Calculations on CoGeTe2 (#12) with DFT (LDA) yield a conventional cell volume (8 atoms) of 159.8 Å³.
With DFT-r2SCAN, we obtain for Pd4Al (#87) a cell volume V of 146.1 Å³ and a number of atoms in the cell of 10.